OsP3O9 (space group P-1, No. 2) by r2SCAN => volume 14.1 Å³ per atom
CrYC2 (space group P6_3/mmc, No. 194) by r2SCAN => shear modulus 120 GPa, Young's modulus 288 GPa
PdMnCo2 (space group P4/nmm, No. 129) by HSE06 => theoretical band gap 0.00 eV
YNbN2 (space group P63/mmc), +4.5% biaxial strain in the (0001) plane, other dimensions held by r2SCAN => mean distance to the nearest neighbour 2.351 Å, shortest distance from Nb to its first shell of neighbours 2.332 Å, longest distance from Nb to its first shell of neighbours 2.332 Å